Calculated properties

Formula	Space group	Functional	Result
Ni9ZnAs2 (nickel zinc arsenide)	I4/mmm, no. 139	r²SCAN	average net Bader charge per Ni atom 0.01 e; average net Bader charge per Zn atom 0.31 e; average net Bader charge per As atom -0.21 e
intermetallic BaCaAu4Sn2	R-3m, no. 166	r²SCAN	average net Bader charge per Ba atom 1.35 e; average net Bader charge per Ca atom 1.40 e; average net Bader charge per Au atom -0.86 e; average net Bader charge per Sn atom 0.34 e
tin(II) chloride phosphate (Sn2(PO4)Cl)	Ama2, no. 40	r²SCAN	average net Bader charge per Sn atom 1.50 e; average net Bader charge per P atom 3.87 e; average net Bader charge per O atom -1.53 e; average net Bader charge per Cl atom -0.74 e
SrPd4B	Pnma	r²SCAN	average net Bader charge per Sr atom 1.39 e; average net Bader charge per Pd atom -0.40 e; average net Bader charge per B atom 0.21 e
intermetallic Ni3Pt2Zn4	C2/m, no. 12	r²SCAN	average net Bader charge per Ni atom 0.01 e; average net Bader charge per Pt atom -0.92 e; average net Bader charge per Zn atom 0.45 e
intermetallic ScCu5	P6/mmm, no. 191	r²SCAN	average net Bader charge per Sc atom 1.65 e; average net Bader charge per Cu atom -0.33 e
Ta4FeNi	I422	r²SCAN	average net Bader charge per Ta atom 0.63 e; average net Bader charge per Fe atom -1.18 e; average net Bader charge per Ni atom -1.35 e
intermetallic CaLaCo2	Amm2, no. 38	r²SCAN	average net Bader charge per Ca atom 1.27 e; average net Bader charge per La atom 1.12 e; average net Bader charge per Co atom -1.19 e